Calculated properties

[DFT-r2SCAN] Cu1 In5 La1 Pt1 in #44: energy above the ground-state hull = 61 meV atom⁻¹, cohesive energy = 3.66 eV per atom, DOS at the Fermi level = 0.33 per eV per atom, band value of the electronic specific heat coefficient = 6.24 mJ/(mol K²), crystal density = 8.90 g/cm³, heat of formation with spin-orbit effects included = -0.473 eV per atom
[DFT-r2SCAN] SrPtP in P213: energy above the ground-state hull = 0.0 meV atom⁻¹, cohesive energy = 4.88 eV per atom, DOS at the Fermi level = 0.23 per eV per atom, band value of the electronic specific heat coefficient = 1.59 mJ/(mol K²), crystal density = 7.96 g/cm³, heat of formation with spin-orbit effects included = -1.244 eV per atom
[DFT-r2SCAN] Ca2Pt3ZnAl4 in P-4m2: energy above the ground-state hull = 34 meV atom⁻¹, cohesive energy = 4.62 eV per atom, DOS at the Fermi level = 0.48 per eV per atom, band value of the electronic specific heat coefficient = 11.4 mJ/(mol K²), crystal density = 7.43 g/cm³, heat of formation with spin-orbit effects included = -0.903 eV per atom
[DFT-r2SCAN] Pu2H5 in I41/amd: energy above the ground-state hull = 8 meV atom⁻¹, cohesive energy = 3.20 eV per atom, DOS at the Fermi level = 0.44 per eV per atom, band value of the electronic specific heat coefficient = 7.28 mJ/(mol K²), crystal density = 10.8 g/cm³, heat of formation with spin-orbit effects included = -0.589 eV per atom